{"compound": "NiPd6In", "space_group": "P4/mmm, No. 123", "method": "DFT (r2SCAN)", "electrons per atom (filled shells, Ni 3d)": 8.6, "band centre from the Fermi level (filled shells, Ni 3d) [eV]": -2.27, "electrons per atom (filled shells, Pd 4d)": 9.3, "band centre from the Fermi level (filled shells, Pd 4d) [eV]": -2.68, "electrons per atom (filled shells, In 5s)": 1.1, "band centre from the Fermi level (filled shells, In 5s) [eV]": -6.26}
{"compound": "Rb2EuF6", "space_group": "P-3m1, No. 164", "method": "DFT (r2SCAN)", "electrons per atom (filled shells, F 2p)": 5.5, "band centre from the valence band top (filled shells, F 2p) [eV]": -1.38}
{"compound": "Pd2PtAu2", "space_group": "R-3m", "method": "DFT (r2SCAN)", "electrons per atom (filled shells, Pd 4d)": 9.3, "band centre from the Fermi level (filled shells, Pd 4d) [eV]": -2.39, "electrons per atom (filled shells, Pt 5d)": 8.9, "band centre from the Fermi level (filled shells, Pt 5d) [eV]": -3.06, "electrons per atom (filled shells, Au 5d)": 9.7, "band centre from the Fermi level (filled shells, Au 5d) [eV]": -4.22}
{"compound": "RhCuAgZn", "space_group": "F-43m, No. 216", "method": "DFT (r2SCAN)", "electrons per atom (filled shells, Zn 3d)": 10, "band centre from the Fermi level (filled shells, Zn 3d) [eV]": -7.38}